Calculated properties

| crystal | symmetry | functional | unit cell volume [Å³] | number of formula units Z | volume per atom [Å³] |
|---|---|---|---|---|---|
| CuLi4O6Te | No. 5 | r²SCAN | 223.4 | 2 | 9.310 |